First-principles data

NaBrO3 (No. 198)
functional: PBE0
volume of the conventional unit cell: 305.8 Å³
number of formula units Z: 4